MgHg2Se3 in P3m1 was studied in r2SCAN with spin-orbit coupling, where its valence-band-edge valley splitting calculated with r²SCAN equals 0.000 meV.

PbIn2Te4 in I-4, no. 82 was studied in r2SCAN with spin-orbit coupling, where its valence-band-edge valley splitting calculated with r²SCAN equals 64 meV.

chalcopyrite In0.5Ga0.5P was studied in r2SCAN with spin-orbit coupling, where its valence-band-edge valley splitting calculated with r²SCAN equals 0.000 meV.

Within r2SCAN with spin-orbit coupling, Rb3SnSbH2 in R3m, no. 160 is found to have a valence-band-edge valley splitting calculated with r²SCAN of 0.000 meV.

wurtzite copper iodide was studied in r2SCAN with spin-orbit coupling, where its valence-band-edge valley splitting calculated with r²SCAN equals 0.000 meV.